Calculated properties

When Rb2SiS3 (C2/m) is calculated with GW (G0W0@r²SCAN), the calculated E_g is 5.14 eV.

When Ge₂HfSi₂W (P4mm) is calculated with DFT-r2SCAN, the formation enthalpy is -0.18 eV atom⁻¹.